First-principles data

Within DFT (r2SCAN), AuCa₃Si₂ (P2₁/c, no. 14) is found to have a D(EF) with spin-orbit interaction of 0.35 per eV per atom.
Within DFT (r2SCAN), Pt4B3 (C2/c) is found to have a D(EF) with spin-orbit interaction of 0.26 per eV per atom and a cohesion energy calculated with SO coupling of 5.75 eV atom⁻¹.
Within DFT (r2SCAN), RuNi₂Ta₂ (P4/mbm, no. 127) is found to have a D(EF) with spin-orbit interaction of 0.61 per eV per atom and a cohesion energy calculated with SO coupling of 6.34 eV atom⁻¹.
In₂IrZr₆ (P6̄2m, no. 189) was studied in DFT (r2SCAN), where its D(EF) with spin-orbit interaction equals 1.06 per eV per atom.
Within DFT (r2SCAN), Sn₄AlAu₃Ba₂ (P4̄m2, no. 115) is found to have a D(EF) with spin-orbit interaction of 0.35 per eV per atom.
Ni₇Ta (P6̄m2, no. 187) was studied in DFT (r2SCAN), where its D(EF) with spin-orbit interaction equals 0.96 per eV per atom and its cohesion energy calculated with SO coupling equals 5.03 eV atom⁻¹.
MoRh2Pt (Ama2) was studied in DFT (r2SCAN), where its D(EF) with spin-orbit interaction equals 0.86 per eV per atom.
PtNi₉Ge₂ (P4/mmm, no. 123) was studied in DFT (r2SCAN), where its D(EF) with spin-orbit interaction equals 1.14 per eV per atom.
Within DFT (r2SCAN), SnCuPd₄Sc₂ (R3̄m, no. 166) is found to have a D(EF) with spin-orbit interaction of 0.42 per eV per atom.
Sn₃In₄ (P2₁/m, no. 11) was studied in DFT (r2SCAN), where its D(EF) with spin-orbit interaction equals 0.50 per eV per atom.
Sn₃AlCu₄La₂ (P4̄m2, no. 115) was studied in DFT (r2SCAN), where its D(EF) with spin-orbit interaction equals 0.39 per eV per atom.
Pt2ZnAl (P4/mmm) was studied in DFT (r2SCAN), where its D(EF) with spin-orbit interaction equals 0.21 per eV per atom and its cohesion energy calculated with SO coupling equals 4.64 eV atom⁻¹.
Within DFT (r2SCAN), Zn₈Pt₃Sr₃ (Immm, no. 71) is found to have a D(EF) with spin-orbit interaction of 0.41 per eV per atom.
BiSr₆O₈ (Fm3̄m, no. 225) was studied in DFT (r2SCAN), where its D(EF) with spin-orbit interaction equals 0.19 per eV per atom.
SnRu₄Sc₃ (R3̄m, no. 166) was studied in DFT (r2SCAN), where its D(EF) with spin-orbit interaction equals 0.64 per eV per atom.
Within DFT (r2SCAN), Pt₂TaTi₅ (P4̄m2, no. 115) is found to have a D(EF) with spin-orbit interaction of 0.72 per eV per atom and a cohesion energy calculated with SO coupling of 5.81 eV atom⁻¹.
Within r2SCAN+rVV10, CaIn4SnS8 (R3m) is found to have a D(EF) with spin-orbit interaction of 0.22 per eV per atom.
Within DFT (r2SCAN), ZnPtHf (Cmcm, no. 63) is found to have a D(EF) with spin-orbit interaction of 0.38 per eV per atom and a cohesion energy calculated with SO coupling of 5.12 eV atom⁻¹.
Within DFT (r2SCAN), Zn₃Au₄Cu (I4/mmm, no. 139) is found to have a D(EF) with spin-orbit interaction of 0.27 per eV per atom.
AlPtCa (Pbcm, no. 57) was studied in DFT (r2SCAN), where its D(EF) with spin-orbit interaction equals 0.39 per eV per atom and its cohesion energy calculated with SO coupling equals 4.61 eV atom⁻¹.
ZrHfCS (P3̄m1, no. 164) was studied in DFT (r2SCAN), where its D(EF) with spin-orbit interaction equals 0.16 per eV per atom and its cohesion energy calculated with SO coupling equals 7.06 eV atom⁻¹.
Within DFT (r2SCAN), Sc₃GeTe₂ (C2/c, no. 15) is found to have a D(EF) with spin-orbit interaction of 0.40 per eV per atom.
Bi₂Mg (C2/m, no. 12) was studied in r2SCAN+rVV10, where its D(EF) with spin-orbit interaction equals 0.40 per eV per atom.
Sn₅Ga₂In₅ (C2/m, no. 12) was studied in DFT (r2SCAN), where its D(EF) with spin-orbit interaction equals 0.46 per eV per atom.